## Be₃Ti₅ (P4/mmm)
DFT-r2SCAN results
net magnetization: 0.00 μB/atom

## NbRh₆Zr (Fm3̄m)
DFT-r2SCAN results
K0: 252 GPa

## amorphous Hf59Al41 oxynitride with 49% N
r2SCAN+rVV10 results
remark: a learned potential made the glass
electronic contribution to the dielectric constant: 5.17
εs: 19.3

## O₅Sc₂Sr₂ (C2/m)
an optimally tuned hybrid (PBE-based) results
tuned percentage of short-range HF exchange: 26.5 %
spread of the Wannier function used for tuning: 1.28 Å²

## Cl₄CuGa (P4̄2c), electrons in the conduction band
HSE06 + spin-orbit coupling results
S (900 K, doping 1e+18 cm⁻³): -548 μV K⁻¹
S (900 K, doping 1e+19 cm⁻³): -351 μV K⁻¹
S (900 K, doping 1e+20 cm⁻³): -168 μV K⁻¹

## Mg2PdPt3Si4 (P-4m2)
DFT-r2SCAN results
hyperbolic spectral bandwidth Δ(ħω): 0.00 eV
average interband ε₂ between 800 and 2500 nm: 38

## Cs₂Ag₂Ni(SCN)₆·2H₂O (P2₁/c)
r2SCAN+rVV10 results
effective density of states for holes at T = 300 K: 1e+20 per cm³
energy separation to the next valence band of the same spin: 0.00 eV
separation of the valence-band edges of the two spin channels: 0.02 eV

## Cd₂SeTe (Pmmn)
DFT (LDA) results
cell volume per atom: 24.2 Å³ per atom